{"compound": "CrB-type ThRu", "method": "r²SCAN", "plasma energy [eV]": 4.3, "root mean square Fermi speed [×10⁶ m/s]": 0.52, "states of both spins at Fermi level [per eV per atom]": 0.57, "electron phonon coupling lambda": 0.46, "transport electron phonon coupling": 0.45, "phonon energy below which half of the transport coupling lies [meV]": 11}
{"compound": "ZrRe₂", "space_group": "P6₃/mmc", "method": "PBEsol+SOC", "plasma energy (a) [eV]": 3.2, "plasma energy (c) [eV]": 3.4}